DFT results

Crystal, Symmetry, Theory, Result
InSc3N4, Pm-3m, DFT (PBEsol), unit cell volume 92.59 Å³; number of formula units Z 1; volume per atom 11.57 Å³
wolframite-type InVO4, P2/c, PET-OMat-S+D3(BJ) (machine-learned potential), cell volume (12 atoms) 135.5 Å³